formula, space group, functional, remark, result
tetragonal AgGa3As2Te2, "P-4m2, No. 115", BLYP, without LO-TO splitting, highest Γ-point phonon frequency 227 cm-1
Hf2Ni/AlN(000-1) metal-semiconductor junction, -, r²SCAN with HSE06 band edges, this method failed its lab check, n-type SBH 0.99 eV; p-type SBH 4.62 eV